Simulation summary

Q: What does DFT-PBEsol give for TaFe4Au (space group F-43m)?
A: The unit cell volume (Z = 4) is 300.3 Å³.

Q: What does DFT-HSE06 give for Rb5Ti4O6F9 (space group C2/m)?
A: The unit cell volume is 1418 Å³ and the number of atoms in the cell is 96.

Q: What does revPBE give for MoI₂ (space group Cmce, orthorhombic) (remark: it relaxed far from the starting structure)?
A: The unit cell volume is 3378 Å³, the number of formula units Z is 24 and the volume per atom is 46.92 Å³.

Task: estimate the DFT-r2SCAN result for Sc3Al (space group Pm-3m).
Answer: unit cell volume (Z = 1) 86.71 Å³ and volume per atom 21.68 Å³

Q: What does DFT-PBE give for Nb3V3RhGa (space group R3)?
A: The unit cell volume (hexagonal axes) is 372.0 Å³ and the number of atoms in the cell is 24.

Q: What does DFT-r2SCAN give for Ni18TlAl12Te2 (space group P4/mmm)?
A: The unit cell volume is 439.9 Å³, the number of formula units Z is 1 and the volume per atom is 13.33 Å³.

Q: What does PBEsol+D3(BJ) give for Cd₃SeTe₂ (space group P3m1, trigonal)?
A: The unit cell volume (Z = 1) is 184.4 Å³.

Task: estimate the PET-MAD-S 1.6 (machine-learned potential) result for NaK2Cl3 (space group I4/mmm).
Answer: unit cell volume (Z = 2) 339.2 Å³

Task: estimate the DFT-r2SCAN result for Mn₂Be₂Al (space group I4/mmm, tetragonal).
Answer: unit cell volume (Z = 2) 123.8 Å³ and volume per atom 12.38 Å³

Q: What does DFT-r2SCAN give for BrCl (space group Aem2)?
A: The unit cell volume is 245.0 Å³ and the number of atoms in the cell is 8.

Task: estimate the DFT-r2SCAN result for La2MgCu3 (space group P-3m1).
Answer: unit cell volume (Z = 2) 260.0 Å³

Q: What does r2SCAN+rVV10 give for calomel (HgCl)?
A: The unit cell volume is 214.3 Å³ and the number of atoms in the cell is 8.

Task: estimate the DFT-r2SCAN result for NaCl-type ScP.
Answer: unit cell volume (Z = 4) 150.7 Å³ and volume per atom 18.84 Å³

Q: What does PET-OMAD-S (machine-learned potential) give for Pd₅Hg (space group P4/mmm, tetragonal)?
A: The unit cell volume is 91.99 Å³ and the number of formula units Z is 1.

Task: estimate the DFT-r2SCAN result for FeIr (space group Cm, monoclinic).
Answer: unit cell volume 159.2 Å³ and number of atoms in the cell 12

Q: What does DFT (LDA) give for Sn₂SbI (space group P6̄m2, hexagonal)?
A: The unit cell volume is 129.3 Å³ and the number of formula units Z is 1.

Task: estimate the DFT-r2SCAN result for TaMnFeCo (space group F4̄3m, cubic).
Answer: unit cell volume 207.0 Å³, number of formula units Z 4 and volume per atom 12.94 Å³

Task: estimate the vdW-DF-C09 result for Al4Te3S3 (space group Cm).
Answer: unit cell volume 543.1 Å³, number of formula units Z 2 and volume per atom 27.15 Å³

Task: estimate the AM05 result for anatase TiO2 (space group I41/amd).
Answer: unit cell volume 136.4 Å³, number of atoms in the cell 12 and volume per atom 11.36 Å³

Task: estimate the DFT-r2SCAN result for Ni₈Ge₇Si (space group Pm, monoclinic).
Answer: unit cell volume (16 atoms) 209.8 Å³

Q: What does DFT-r2SCAN give for Ti₂IrAl₃ (space group P6₃/mmc, hexagonal)?
A: The unit cell volume (Z = 2) is 185.9 Å³.

Task: estimate the DFT (LDA) result for Ga₂AlP₃ (space group I4̄m2, tetragonal).
Answer: unit cell volume 241.0 Å³ and number of formula units Z 2

Q: What does DFT-r2SCAN give for CaScGaO₄ (space group R3m, rhombohedral)?
A: The unit cell volume (hexagonal axes) is 264.6 Å³ and the number of atoms in the cell is 21.

Task: estimate the MACE-MPA-0 (machine-learned potential) result for CaMgAu₂Si (space group I4̄m2, tetragonal).
Answer: unit cell volume 208.7 Å³, number of formula units Z 2 and volume per atom 20.87 Å³